tetragonal PtCuAgZn [P4mm, tetragonal]
functional: DFT (r2SCAN)
unit cell volume (Z = 1): 57.11 Å³

Na2SrAl4Si4O16 [Iba2]
functional: DFT (r2SCAN)
unit cell volume: 1391 Å³
number of formula units Z: 4

Ni8Sn [I4/mmm]
functional: DFT (r2SCAN)
unit cell volume (Z = 2): 206.3 Å³
volume per atom: 11.46 Å³

rhombohedral ordered GeS0.5Te0.5 [R3m, rhombohedral]
functional: rev-vdW-DF2
unit cell volume (hexagonal axes): 285.1 Å³
number of atoms in the cell: 12

Bi2(SeO4)(TeO3)2 [C2/c]
functional: DFT (r2SCAN)
unit cell volume: 933.6 Å³
number of formula units Z: 4
volume per atom: 15.56 Å³

zinc-blende GaP [F-43m]
functional: DFT (PBEsol)
unit cell volume: 165.0 Å³
number of atoms in the cell: 8

trigonal LuRh3In2 [P-3m1, trigonal]
functional: DFT (r2SCAN)
unit cell volume: 102.1 Å³
number of atoms in the cell: 6

rhombohedral Ag9Au7S8 [R-3m, rhombohedral]
functional: DFT (r2SCAN)
unit cell volume (hexagonal axes, 72 atoms): 1483 Å³

monoclinic Co2PtNi8 [C2/m, monoclinic]
functional: DFT (r2SCAN)
unit cell volume: 242.9 Å³
number of atoms in the cell: 22

tetragonal MgAlLuO4 [I4mm, tetragonal]
functional: DFT (PBEsol)
unit cell volume: 148.8 Å³
number of formula units Z: 2

tetragonal KNa3Cu4Mo4N8 [I-4m2, tetragonal]
functional: PET-OMAD-S (machine-learned potential)
unit cell volume (40 atoms): 598.7 Å³

trigonal TaNbC [P3m1, trigonal]
functional: DFT (PBEsol)
unit cell volume (3 atoms): 41.15 Å³
volume per atom: 13.72 Å³

hexagonal Pa3Os2RhP3 [P-6m2, hexagonal]
functional: DFT (r2SCAN)
unit cell volume: 328.0 Å³
number of formula units Z: 2
volume per atom: 18.22 Å³

trigonal Y3Sc2AlN6 [P3m1, trigonal]
functional: DFT (PBE)
unit cell volume (12 atoms): 151.3 Å³

half-Heusler LiZnAs [F-43m, cubic]
functional: DFT (PBEsol)
unit cell volume: 203.6 Å³
number of formula units Z: 4

orthorhombic CsCu3TiS4 [C222_1, orthorhombic]
functional: r²SCAN+rVV10
unit cell volume (Z = 4): 734.0 Å³

rhombohedral La2CoIr3 [R-3m, rhombohedral]
functional: r²SCAN+rVV10
unit cell volume (hexagonal axes, 18 atoms): 324.4 Å³

monoclinic Sr4ZnCdP2As2 [Pm, monoclinic]
functional: DFT (r2SCAN)
unit cell volume: 289.4 Å³
number of formula units Z: 1

Nb4SiTe4 [Pbam]
functional: r²SCAN+rVV10
unit cell volume (36 atoms): 946.1 Å³

trigonal Mg2Al2Se3Te2 [P-3m1, trigonal]
functional: rVV10
unit cell volume: 242.7 Å³
number of formula units Z: 1

Ga4SeS3 [Cm]
functional: DFT-LDA
unit cell volume: 343.7 Å³
number of atoms in the cell: 16

hematite (Fe2O3)
functional: PBE0
unit cell volume (hexagonal axes, Z = 6): 300.9 Å³
volume per atom: 10.03 Å³

cubic LiRuGa2 [Fm-3m, cubic]
functional: DFT (PBEsol)
unit cell volume (16 atoms): 213.9 Å³

Ag2AsSe3 [Imm2]
functional: r²SCAN+D4
unit cell volume: 305.3 Å³
number of atoms in the cell: 12